Simulation summary

Calculations on alpha-B6O with r²SCAN yield a single-crystal elastic constant C11 of 617 GPa, a single-crystal elastic constant C12 of 127 GPa, a single-crystal elastic constant C13 of 48.1 GPa, a single-crystal elastic constant C33 of 482 GPa, a single-crystal elastic constant C44 of 188 GPa and a single-crystal elastic constant C14 of 24.4 GPa. With r2SCAN+rVV10, we obtain for C15H13N3 (#4) an E(VB) − E(VB−1) of 0.04 eV. Calculations on electrons in MgAs2 (I4122) with r2SCAN + spin-orbit coupling yield a max. power factor/τ (Seebeck magnitude ≥ 100 μV/K, T = 300 K) of 1.7 ×10¹⁰ W/(m K² s). With r²SCAN, we obtain for La2IrAu3Ga4 (#115) a volume of 20.3 Å³/atom. With r²SCAN, we obtain for BaLa2Pd9 (#166) a formation enthalpy of -0.69 eV atom⁻¹. Calculations on BaCuBr5 (#15) with r2SCAN + spin-orbit coupling yield a SOC-induced valence-band spin splitting of 0.00 meV, a spin-splitting coefficient αVB of 0.00 eV Å, a conduction-band spin splitting of 0.00 meV and a spin-splitting parameter α of the conduction band of 0.00 eV Å. Calculations on O-site H (H(O)) in m-HfO2 (Wyckoff site 4e at 0.43, 0.17, 0.66, growth conditions giving the lowest defect formation energy) with r2SCAN with HSE06 band edges yield a midgap formation energy of -0.80 eV. Calculations on Mn2AlPd9 (P-3m1) with GGA-PBEsol yield a DOS within ~0.4 eV of EF of 0.848 states/eV per atom, an electron spin polarization in an energy window around EF of 7.24 %, a shear modulus (VRH average) of 68.04 GPa, an E_Hill of 182.0 GPa, a highest Γ-point phonon frequency of the simulation cell of 246.9 cm⁻¹ and a largest atomic spin magnetic moment of 3.820 Bohr magnetons.